Simulation summary

Calculations on the monoclinic MoMg$_2$O$_5$ (001) surface (C2/m) with r2SCAN yield a surface ionization energy of 7.71 eV. With r2SCAN+rVV10, we obtain for the defect chalcopyrite Ga$_2$ZnTe$_4$ (001) surface (terminated by a half layer of Ga, with 2 Te beneath, from the bulk band edges) a surface ionization energy of 5.11 eV.